DFT results

With r2SCAN+rVV10, we obtain for amorphous Zn46Sn23Ge17W14 oxide (remark: a learned potential made the glass; this method failed its lab check; its conductivities tend to be low) a κ_AF(600 K) of 0.742 W/mK. With r2SCAN+rVV10, we obtain for glassy Zn0.46Ga0.35Sn0.19O1.365 (remark: a learned potential made the glass; this method failed its lab check; its conductivities tend to be low) a κ_AF(100 K) of 0.481 W/mK, a κ_AF(150 K) of 0.626 W/mK, a κ_AF(200 K) of 0.722 W/mK, a κ_AF(250 K) of 0.788 W/mK, a κ_AF(400 K) of 0.890 W/mK and a κ_AF(500 K) of 0.920 W/mK. Calculations on glassy (In2O3)0.633(SnO2)0.13(ZnO)0.237 with r2SCAN+rVV10 (remark: a learned potential made the glass; this method failed its lab check; its conductivities tend to be low) yield a κ_AF(100 K) of 0.460 W/mK, a κ_AF(150 K) of 0.605 W/mK, a κ_AF(200 K) of 0.706 W/mK, a κ_AF(250 K) of 0.774 W/mK, a κ_AF(400 K) of 0.875 W/mK and a κ_AF(500 K) of 0.905 W/mK. With r2SCAN+rVV10, we obtain for glassy C–H (52 at.% C and 48 at.% H, 1.716 g/cm3) (remark: a learned potential made the glass; this method failed its lab check; its conductivities tend to be low) a κ_AF(100 K) of 0.361 W/mK, a κ_AF(150 K) of 0.534 W/mK, a κ_AF(200 K) of 0.675 W/mK, a κ_AF(250 K) of 0.791 W/mK, a κ_AF(400 K) of 1.03 W/mK and a κ_AF(500 K) of 1.14 W/mK. Calculations on amorphous Ge49Sb7Se22Te22 with r2SCAN+rVV10 (remark: a learned potential made the glass; this method failed its lab check; its conductivities tend to be low) yield a κ_AF(100 K) of 0.163 W/mK, a κ_AF(150 K) of 0.172 W/mK, a κ_AF(200 K) of 0.176 W/mK, a κ_AF(250 K) of 0.178 W/mK, a κ_AF(400 K) of 0.180 W/mK and a κ_AF(500 K) of 0.181 W/mK.